With r²SCAN+U, we obtain for magnesium ferrite in Fd-3m a frequency of the highest phonon mode of 671 1/cm, a mean phonon frequency of 371 1/cm, a θD (from mean phonon frequency) of 712 K, a widest gap in the phonon density of states of 7 1/cm, a ZPVE of 69.0 meV per atom and an isochoric specific heat capacity (298 K) of 0.662 J g⁻¹ K⁻¹.
With r²SCAN+rVV10 with HSE06 band edges, we obtain for an Ag_{i} center in BaAgSb in P63/mmc (in the growth that favours it most) an energy of formation for net charge +2 with the electron chemical potential at the VBM of 2.30 eV, an energy of formation for net charge +1 with the electron chemical potential at the VBM of 1.50 eV, an energy of formation for net charge -1 with the electron chemical potential at the VBM of 2.21 eV, an energy of formation for net charge -2 with the electron chemical potential at the VBM of 3.07 eV and an energy of formation for net charge -3 with the electron chemical potential at the VBM of 4.08 eV.
Calculations on AlV3O9 in C2/c with r²SCAN shifted to the HSE06 gap yield a RI at 589 nm (along b) of 2.07, a RI at 589 nm (9° from the c axis) of 2.08 and a refractive index at 589 nm nearly parallel to a* of 2.11.
Calculations on manganese tris(metaphosphate) in Cc with HSE06 hybrid DFT yield a theoretical lowest direct bandgap of 3.30 eV.
Calculations on Na3Au3As2 in R-3m with r²SCAN+rVV10 yield a formation enthalpy of -0.41 eV atom⁻¹.
Calculations on a (011)-oriented surface of KU2Se6 in Immm (Se termination above U) with r²SCAN+rVV10 yield a work function of 5.57 eV.
With r²SCAN+rVV10, from the optical spectrum, we obtain for ZrPd2 in I4/mmm a Drude plasma frequency of 4.56 eV.
Calculations on Y2Ag2MgGa2 in P1 (P1 order) with HSE03+SOC yield a theoretical bandgap of 0.00 eV.
With r2SCAN meta-GGA, we obtain for a (11-20)-oriented surface of Hf2TaMn3 in P-3m1 a surface energy of 1.95 J/m2.
Calculations on Y3Bi2Sb in P-3m1 with r²SCAN+rVV10 yield a lightness (L*) of 70, an a* coordinate in CIELAB color space of 0.00, a CIE 1976 b* coordinate of 1 and a CIELAB chroma of 1.
With r²SCAN+U, we obtain for La2MgSnO6 in P21/c a theoretical lowest direct bandgap of 5.05 eV.
Calculations on Sr3CrN3 in P63/m with HSE06 + spin-orbit coupling yield an undoped electrical conductivity over relaxation time along the a axis at 300 K of 5.0 ×10¹⁸ per Ω m s, an undoped electrical conductivity over relaxation time along the a axis at 600 K of 5.1 ×10¹⁸ per Ω m s, an undoped electrical conductivity over relaxation time along the a axis at 900 K of 5.2 ×10¹⁸ per Ω m s, an undoped electrical conductivity over relaxation time along the c axis at 300 K of 120 ×10¹⁸ per Ω m s, an undoped electrical conductivity over relaxation time along the c axis at 600 K of 120 ×10¹⁸ per Ω m s and an undoped electrical conductivity over relaxation time along the c axis at 900 K of 120 ×10¹⁸ per Ω m s.
Calculations on Mn2NiCu in I4/mmm with r2SCAN meta-GGA yield a theoretical bandgap of 0.00 eV.
Calculations on BaGaF5 in P212121 with r2SCAN meta-GGA yield a r2SCAN-calculated gap in the absence of spin-orbit effects of 7.11 eV.
With r²SCAN+rVV10, we obtain for B2O3 in Cmcm (no spin) a theoretical bandgap of 6.16 eV. In experiments on B2O3 (α, hexagonal, P3121), the band gap is 9.0 eV.
With r²SCAN+rVV10, we obtain for a random alloy of Bi0.75Sb1.25S3 in Pnma a formation enthalpy of -0.37 eV atom⁻¹.